First-principles data

| crystal | symmetry | theory | resistivity times mean free path along worst axis [×10⁻¹⁶ Ω m²] |
|---|---|---|---|
| Ca2NiZn2 | Ibam | r²SCAN | 49.9 |
| Ti3Te4Se2 | P3m1 | r2SCAN+rVV10 | 543 |